Q: What does r2SCAN give for SnAu2K2S4 (P-1)?
A: The volume of the unit cell (Z = 2) is 495.4 Å³.

Q: What does r2SCAN give for Pd2Cu3Ag2 (C2/m)?
A: The volume of the unit cell is 198.0 Å³, the number of atoms in the cell is 14 and the volume per atom is 14.14 Å³.

Task: estimate the PBEsol result for rocksalt tin(II) selenide.
Answer: cell volume 210.2 Å³, number of atoms in the cell 8 and volume per atom 26.28 Å³

Task: estimate the r2SCAN result for FeCoB (P4/mbm).
Answer: unit cell volume 106.4 Å³, number of atoms in the cell 12 and volume per atom 8.870 Å³